Computed values

When Ga2RuSc8 (C2/m, no. 12) is calculated with r²SCAN, the net moment is 0.3 μB per atom.

We ran r²SCAN on InMg2N (P6_3/mmc, no. 194) and found that its net moment is 0.0 μB per atom.

We ran TASK on Pd5Co (R32, no. 155) (-1% (0001) biaxial strain) and found that its net moment is 0.7 μB per atom.

When GaNd5Ge2O13 (P2_1/m, no. 11) is calculated with r²SCAN (remark: 4f moments left out), the net moment is 0.0 μB per atom.

When Y4Sb3S (R-3m) is calculated with r2SCAN+rVV10, the net moment is 0.0 μB per atom.

When FeInCu2Se4(100) (I-42m, no. 121) (8.5 Å slab) is calculated with HSE06, the net moment is 0.5 μB per atom.

We ran r²SCAN on Y3ZnSn2 (Pnma) and found that its net moment is 0.1 μB per atom.

When Sn4Y18Rb3Se17 (C2/m, no. 12) is calculated with PBEsol, the net moment is 0.0 μB per atom.

When Pt2Ni3Mn2 (C2/m, no. 12) is calculated with r²SCAN, the net moment is 0.0 μB per atom.

We ran r2SCAN+U on Co3Sr2O8 (P-1, no. 2) and found that its net moment is 0.1 μB per atom.

When a thin (110)-oriented layer of Ir4Cr (~8 Å thick ({210} of the parent cubic lattice), outermost Ir replaced by Co) is calculated with SCAN+rVV10, the net moment is 0.8 μB per atom.

We ran r²SCAN on AlNiSi (F-43m, no. 216) and found that its net moment is 0.0 μB per atom.

We ran r2SCAN+rVV10 on ZrO(C2O4) (zirconyl oxalate) (R-3m, no. 166) and found that its net moment is 0.0 μB per atom.

When hexagonal vanadium diboride is calculated with r²SCAN, the net moment is 0.0 μB per atom.

When Al2Rh3Fe (P4/mmm, no. 123) (uniaxial strain ∥ [100]: -1.5%) is calculated with HISS, the net moment is 0.7 μB per atom.

We ran AM05 on Cr5TlSe8 (C2/m, no. 12) (remark: in its own antiferromagnetic order) and found that its net moment is 0.0 μB per atom.

We ran HSE06 on V5Si3 (I4/mcm) and found that its net moment is 0.0 μB per atom.

When V4Cr2O13 (P2_1/c, no. 14) is calculated with r2SCAN+U, the net moment is 0.0 μB per atom.

We ran r²SCAN on IrAg3Cl2F6 (C2/m, no. 12) and found that its net moment is 0.0 μB per atom.

When RaCuP2O7 (P-1) is calculated with r2SCAN+U, the net moment is 0.0 μB per atom.

We ran r2SCAN+rVV10 on Sn2O (P-1, no. 2) and found that its net moment is 0.0 μB per atom.

We ran r²SCAN on 6H-Ir2CaBa3O9 (C2/c, no. 15) and found that its net moment is 0.0 μB per atom.

When cubic perovskite ZnAgF3 is calculated with r²SCAN, the net moment is 0.0 μB per atom.

We ran r2SCAN+U on Fe2Na3SbO6 (C2/m, no. 12) and found that its net moment is 0.0 μB per atom.